compound	space group	method	result
B2 CsBr	-	DFT (r2SCAN)	unit cell volume 81.16 Å³; number of atoms in the cell 2
Zr2Ru5GeB2	P4/mbm	DFT (r2SCAN)	conventional cell volume 265.8 Å³; number of atoms in the cell 20